First-principles data

compound & space group & case & method & remark & result \\
\hline
Cu2ZnGeTe2S2 & C2 & holes & r2SCAN with spin–orbit coupling & The undoped crystal's own electrons and holes change the coefficient by 10 μV/K or more up to 10¹⁹ per cm³ at 600 K and up to 10²⁰ at 900 K, and the second set's often at heavier doping and lower temperature too. Those values, of which some even have their sign reversed, hang on the gap, and on giving electrons and holes the same relaxation time. r2SCAN usually makes a gap too narrow. HSE06 gives these bands a gap of 0.93 eV & Seebeck coefficient at 900 K (doping 1e+18 per cm³) -102 μV/K; Seebeck coefficient at 900 K (doping 1e+19 per cm³) 22 μV/K; Seebeck coefficient at 900 K (doping 1e+20 per cm³) 300 μV/K; Seebeck coefficient at 900 K (doping 1e+21 per cm³) 161 μV/K \\
YAg2ScO4 & P-3m1, No. 164 & electron carriers & r2SCAN with spin–orbit coupling & - & Seebeck coefficient at 900 K (doping 1e+18 per cm³) -594 μV/K; Seebeck coefficient at 900 K (doping 1e+19 per cm³) -397 μV/K; Seebeck coefficient at 900 K (doping 1e+20 per cm³) -206 μV/K \\
Rb2ZrF6 & P-3m1, No. 164 & electron carriers & r2SCAN with spin–orbit coupling & The electrons are so heavy that they may hop rather than move in bands, which the calculation assumes & Seebeck coefficient at 900 K (doping 1e+18 per cm³) -853 μV/K; Seebeck coefficient at 900 K (doping 1e+19 per cm³) -655 μV/K; Seebeck coefficient at 900 K (doping 1e+20 per cm³) -456 μV/K; Seebeck coefficient at 900 K (doping 1e+21 per cm³) -258 μV/K \\
LiBa4CuO4(CO3)2 & I-42m & holes & r2SCAN with spin–orbit coupling & The undoped crystal's own electrons and holes change the coefficient by 10 μV/K or more up to 10¹⁸ per cm³ at 900 K, and the second set's often at heavier doping and lower temperature too. Those values hang on the gap, and on giving electrons and holes the same relaxation time. r2SCAN usually makes a gap too narrow. HSE06 gives these bands a gap of 2.69 eV & Seebeck coefficient at 900 K (doping 1e+18 per cm³) 717 μV/K; Seebeck coefficient at 900 K (doping 1e+19 per cm³) 529 μV/K; Seebeck coefficient at 900 K (doping 1e+20 per cm³) 331 μV/K; Seebeck coefficient at 900 K (doping 1e+21 per cm³) 141 μV/K \\
La4PdO7 & C2/m, No. 12 & holes & r2SCAN with spin–orbit coupling & The undoped crystal's own electrons and holes change the coefficient by 10 μV/K or more up to 10¹⁸ per cm³ at 600 K and up to 10²⁰ at 900 K, and the second set's often at heavier doping and lower temperature too. Those values, of which some even have their sign reversed, hang on the gap, and on giving electrons and holes the same relaxation time. r2SCAN usually makes a gap too narrow. HSE06 gives these bands a gap of 2.17 eV & Seebeck coefficient at 900 K (doping 1e+18 per cm³) -310 μV/K; Seebeck coefficient at 900 K (doping 1e+19 per cm³) -36 μV/K; Seebeck coefficient at 900 K (doping 1e+20 per cm³) 356 μV/K; Seebeck coefficient at 900 K (doping 1e+21 per cm³) 177 μV/K \\
Au3AsS3 & R3c, No. 161 & electron carriers & r2SCAN with spin–orbit coupling & - & Seebeck coefficient at 900 K (doping 1e+18 per cm³) -674 μV/K; Seebeck coefficient at 900 K (doping 1e+19 per cm³) -476 μV/K; Seebeck coefficient at 900 K (doping 1e+20 per cm³) -282 μV/K; Seebeck coefficient at 900 K (doping 1e+21 per cm³) -100 μV/K \\
RbGeIO6 & P312, No. 149 & holes & r2SCAN with spin–orbit coupling & The holes are so heavy that they may hop rather than move in bands, which the calculation assumes & Seebeck coefficient at 900 K (doping 1e+18 per cm³) 918 μV/K; Seebeck coefficient at 900 K (doping 1e+19 per cm³) 720 μV/K; Seebeck coefficient at 900 K (doping 1e+20 per cm³) 522 μV/K; Seebeck coefficient at 900 K (doping 1e+21 per cm³) 323 μV/K \\
Ca2ZnN2 & I4/mmm, No. 139 & holes & HSE06 with spin–orbit coupling & - & Seebeck coefficient at 900 K (doping 1e+18 per cm³) 724 μV/K; Seebeck coefficient at 900 K (doping 1e+19 per cm³) 527 μV/K; Seebeck coefficient at 900 K (doping 1e+20 per cm³) 330 μV/K; Seebeck coefficient at 900 K (doping 1e+21 per cm³) 144 μV/K \\
AgPF6 & Fm-3m & holes & HSE06 with spin–orbit coupling & The holes are so heavy that they may hop rather than move in bands, which the calculation assumes & Seebeck coefficient at 900 K (doping 1e+18 per cm³) 878 μV/K; Seebeck coefficient at 900 K (doping 1e+19 per cm³) 680 μV/K; Seebeck coefficient at 900 K (doping 1e+20 per cm³) 481 μV/K; Seebeck coefficient at 900 K (doping 1e+21 per cm³) 281 μV/K \\
ZrOS & P213 & electrons & r2SCAN with spin–orbit coupling & - & Seebeck coefficient at 900 K (doping 1e+18 per cm³) -779 μV/K; Seebeck coefficient at 900 K (doping 1e+19 per cm³) -581 μV/K; Seebeck coefficient at 900 K (doping 1e+20 per cm³) -383 μV/K; Seebeck coefficient at 900 K (doping 1e+21 per cm³) -188 μV/K \\
orthorhombic NaClO4 & - & holes & HSE06 with spin–orbit coupling & The holes are so heavy that they may hop rather than move in bands, which the calculation assumes & Seebeck coefficient at 900 K (doping 1e+18 per cm³) 899 μV/K; Seebeck coefficient at 900 K (doping 1e+19 per cm³) 700 μV/K; Seebeck coefficient at 900 K (doping 1e+20 per cm³) 502 μV/K; Seebeck coefficient at 900 K (doping 1e+21 per cm³) 304 μV/K \\
Cu3PSe4 & I-42m, No. 121 & electron carriers & HSE06 with spin–orbit coupling & - & Seebeck coefficient at 900 K (doping 1e+18 per cm³) -462 μV/K; Seebeck coefficient at 900 K (doping 1e+19 per cm³) -410 μV/K; Seebeck coefficient at 900 K (doping 1e+20 per cm³) -224 μV/K; Seebeck coefficient at 900 K (doping 1e+21 per cm³) -95 μV/K \\
BS2 & P21/c & electrons & r2SCAN with spin–orbit coupling & - & Seebeck coefficient at 900 K (doping 1e+18 per cm³) -808 μV/K; Seebeck coefficient at 900 K (doping 1e+19 per cm³) -610 μV/K; Seebeck coefficient at 900 K (doping 1e+20 per cm³) -412 μV/K; Seebeck coefficient at 900 K (doping 1e+21 per cm³) -216 μV/K \\
löllingite (FeAs2) & - & electron carriers & HSE06 with spin–orbit coupling & - & Seebeck coefficient at 900 K (doping 1e+18 per cm³) -725 μV/K; Seebeck coefficient at 900 K (doping 1e+19 per cm³) -541 μV/K; Seebeck coefficient at 900 K (doping 1e+20 per cm³) -345 μV/K; Seebeck coefficient at 900 K (doping 1e+21 per cm³) -169 μV/K \\
fergusonite YTaO4 & C2/c, No. 15 & holes & r2SCAN with spin–orbit coupling & - & Seebeck coefficient at 900 K (doping 1e+18 per cm³) 800 μV/K; Seebeck coefficient at 900 K (doping 1e+19 per cm³) 602 μV/K; Seebeck coefficient at 900 K (doping 1e+20 per cm³) 404 μV/K; Seebeck coefficient at 900 K (doping 1e+21 per cm³) 216 μV/K \\
Mg2CdZnSe4 & I-42m, No. 121 & holes & HSE06 with spin–orbit coupling & - & Seebeck coefficient at 900 K (doping 1e+18 per cm³) 712 μV/K; Seebeck coefficient at 900 K (doping 1e+19 per cm³) 514 μV/K; Seebeck coefficient at 900 K (doping 1e+20 per cm³) 320 μV/K; Seebeck coefficient at 900 K (doping 1e+21 per cm³) 148 μV/K \\